{"compound": "Zr3IrPd", "space_group": "Cmcm", "method": "DFT (r2SCAN)", "electric field gradient Vzz at Pd [×10²¹ V/m²]": -5.53, "electric field gradient asymmetry η at the palladium nucleus": 0.06, "Pd NQCC (absolute value) [MHz]": 88.3, "highest zero-field quadrupole resonance frequency of the Pd nuclei [MHz]": 26.5}
{"compound": "YZrCo2", "space_group": "P4/mmm", "method": "DFT (r2SCAN)", "bulk modulus B0 [GPa]": 100}
{"compound": "C16H48Si8", "space_group": "P-1", "method": "r²SCAN+rVV10", "n(Si 3p) per atom summed over filled states": 2.4, "n(C 2p) per atom summed over filled states": 3.6, "centroid of the occupied C 2p PDOS (E_VBM = 0) [eV]": -4.38, "n(H 1s) per atom summed over filled states": 0.6, "centroid of the occupied H 1s PDOS (E_VBM = 0) [eV]": -4.79}
{"compound": "zinc fluorogermanate (ZnGeF6)", "space_group": "R-3", "system": "electrons", "method": "HSE06 + spin-orbit coupling", "Seebeck coefficient (1e+18 cm⁻³ doping, 900 K) [μV K⁻¹]": -555, "Seebeck coefficient (1e+19 cm⁻³ doping, 900 K) [μV K⁻¹]": -358, "Seebeck coefficient (1e+20 cm⁻³ doping, 900 K) [μV K⁻¹]": -172}